1. NbWO₅ (No. 15): r2SCAN+U maximum local spin magnetic moment μ_spin within a sphere 0.42 Bohr magnetons, total energy of the lowest non-AM ordering minus that of the lowest AM ordering -1.5 meV per magnetic atom
2. cristobalite-type BAsO₄, temperature: 300: Boltzmann equation in PET-MAD, on a structure that the potential relaxed and DFT didn't direction-averaged lattice thermal conductivity at 300 K from the phonon BTE with a machine-learning interatomic potential 41.60 W/(m K), largest eigenvalue of the κ_l tensor at 300 K (MLIP + BTE) 43.92 W/(m K), smallest eigenvalue of κ_lat (ML potential, phonon BTE, T = 300 K) 36.94 W/(m K), lattice thermal conductivity anisotropy ratio κ_max/κ_min at 300 K (BTE, machine-learned potential) 1.19, average isotopically pure lattice thermal conductivity at 300 K (BTE, machine-learning potential) 41.72 W/(m K), mode-averaged relative phonon linewidth ⟨Γ/ω⟩ (MLFF + BTE, 300 K) 0.70 %
3. β-SnB₄O₇, boron monovacancy, Wyckoff site 4b, x = 0.25, y = 0.82, z = 0.91, growth conditions minimizing the defect formation energy: r2SCAN with HSE06 band edges (remark: further charges may be stable) defect formation enthalpy with the Fermi energy at midgap 0.85 eV
4. Y3Ru2Ga4 (C2/m): r²SCAN CIELAB lightness L* 78, color coordinate a* -1, color parameter b* 6, colour coordinate C* (CIELAB) 6